Compound, Symmetry, Functional, Volume [Å³/atom]
monoclinic Al8P5Sb3, Pm, MACE-MPA-0+D3(BJ) (machine-learned potential), 23.0